| formula | symmetry | system | functional | remark | result |
|---|---|---|---|---|---|
| Al3As2Sb | Imm2, orthorhombic | - | r2SCAN | - | a-axis lattice constant 4.133 angstrom; lattice parameter b 12.40 angstrom; unit-cell parameter c 5.839 angstrom; ρ_calc 3.913 g/cm3; mean nearest-neighbour (NN) spacing 2.492 angstrom; minimum first-shell distance around Sb 2.628 angstrom |
| Fe4NiIr7 | P-3m1, trigonal | - | r2SCAN | - | DOS(E_F) (with SOC) 0.92 per eV per atom; spin-orbit-corrected cohesive energy E_coh 5.71 eV atom⁻¹ |
| Sr2Rh2Al | C2/c | - | r2SCAN | - | V_zz(Al) -2.65 ×10²¹ V/m²; quadrupole asymmetry parameter for aluminum 0.76; unsigned quadrupole coupling constant (QCC) of Al 9.41 MHz; highest Al NQR frequency 2.59 MHz |
| MgPaPuO6 | P-31c, trigonal | - | HSE06 | - | theoretical E_gap 2.66 eV |
| Gd3Al4CmO12 | Pm | - | r2SCAN | - | closest Al–O contact distance 1.90 angstrom; closest Gd–O contact distance 2.30 angstrom; shortest Cm–O bond length 2.34 angstrom |
| BaNi2Al | Pmmn, orthorhombic | - | r2SCAN | - | mean atoms-in-molecules (AIM) basin volume for Ba 29.4 Å^3; mean atoms-in-molecules (AIM) basin volume for Ni 21.7 Å^3; mean atoms-in-molecules (AIM) basin volume for Al 12.4 Å^3 |
| Cs3Na2Sb4 | C2/m, monoclinic | - | r²SCAN+rVV10 | - | V/N 41.4 Å³/atom |
| BaNb2O6 | Pbam | N on O's site, site 4h at 0.11 0.8 0.5 | HSE06 | - | trap level E_t − E_v (+2/+3) 1.50 eV; trap depth E_c − E_t (+2/+3) 2.58 eV |
| InCrO3 | R-3, rhombohedral | - | r2SCAN | - | shear modulus 85 GPa; Young's modulus (Y) 224 GPa |
| Ti3Ru2Au | P4/mmm, tetragonal | - | PBEsol | - | lowest zone-centre optic mode frequency (negative when imaginary) 65.15 1/cm |
| La3MgO | Pm-3m | (111) surface, ending in half a plane of O over La3Mg | r²SCAN+rVV10 | - | shift of the outer O atoms toward the vacuum, relative to the slab midplane -0.59 angstrom |
| Mg2Ni3Zn | R-3m, rhombohedral | - | r2SCAN | - | V_zz(Mg) -0.44 ×10²¹ V/m²; quadrupole asymmetry parameter for magnesium 0.00; unsigned quadrupole coupling constant (QCC) of Mg 2.12 MHz; highest Mg NQR frequency 0.635 MHz; V_zz(Ni) -4.90 ×10²¹ V/m²; quadrupole asymmetry parameter for nickel 0.26 |
| RbIBr2 | R-3m | - | PBEsol | - | theoretical E_gap 1.71 eV |
| Ba4RuIr2O10 | Cmc21, orthorhombic | - | r2SCAN | - | K/μ 2.38; longitudinal acoustic velocity 4.65 km s⁻¹; shear-wave speed c_s 2.41 km s⁻¹; average sound speed v_avg 2.70 km s⁻¹; characteristic Debye temperature Θ 327 K; minimum lattice thermal conductivity 0.87 W/m-K |
| SrGeO3 | Pm-3m | - | RPA@r²SCAN | - | ΔE_f -2.49 eV atom⁻¹ |
| LaSbOTe2 | P4/nmm, tetragonal | - | r²SCAN+rVV10 | - | electron occupation of the 5d subshell per lanthanum atom 1.4; lanthanum 5d band centre (filled states only, Fermi level at zero) -3.62 eV; electron occupation of the 4f subshell per lanthanum atom 0.2; lanthanum 4f band centre (filled states only, Fermi level at zero) -2.80 eV; electron occupation of the 5s subshell per antimony atom 1.9; antimony 5s band centre (filled states only, Fermi level at zero) -9.27 eV |
| RaAgF6 | R-3m | - | r2SCAN | - | theoretical E_gap 0.00 eV |
| Ba2InSe4 | P21/m, monoclinic | - | r²SCAN+rVV10 | metallic, and in good metals electrons carry most of the heat | K/μ 1.96; longitudinal acoustic velocity 3.35 km s⁻¹; shear-wave speed c_s 1.85 km s⁻¹; average sound speed v_avg 2.06 km s⁻¹; characteristic Debye temperature Θ 195 K; minimum lattice thermal conductivity 0.40 W/m-K |
| ZnInON | Pca21, orthorhombic | - | strained cells' stresses (r²SCAN) | - | longitudinal modulus M passed to AMSET 200 GPa |
| MgGa2SnAs4 | I-42m | Cr on Sn's site | r²SCAN+rVV10 with HSE06 band edges | further charges may be stable | unpaired electron count at charge 0 2; unpaired electron count at charge -1 3 |
| orthorhombic TmVO3 | - | at 600 K | r²SCAN+U | - | phononic part of the thermal conductivity for heat flow along the crystallographic a axis 3.3 W/m-K; b-axis lattice thermal conductivity 2.9 W/m-K; lattice thermal conductivity κ_l in the c direction 3.1 W/m-K |
| B2 RhGa | Pm-3m, cubic | - | HSE06 with spin–orbit coupling | - | intrinsic conductivity normalised by the relaxation time τ at 300 K 600 ×10¹⁸ per Ω m s; intrinsic conductivity normalised by the relaxation time τ at 600 K 600 ×10¹⁸ per Ω m s; intrinsic conductivity normalised by the relaxation time τ at 900 K 600 ×10¹⁸ per Ω m s |
| Ti3Fe4P4 | Immm, orthorhombic | - | r2SCAN | - | electron occupation of the 3d subshell per titanium atom 3.0; titanium 3d band centre (filled states only, Fermi level at zero) -2.52 eV; electron occupation of the 3d subshell per iron atom 7.0; iron 3d band centre (filled states only, Fermi level at zero) -2.28 eV; electron occupation of the 3p subshell per phosphorus atom 3.7; phosphorus 3p band centre (filled states only, Fermi level at zero) -5.27 eV |
| ScMg2TiCu4 | P4/mmm, tetragonal | - | r2SCAN | - | energy width ΔE of the hyperbolic window 0.00 eV; average imaginary part of the interband relative permittivity (800–2500 nm) 32 |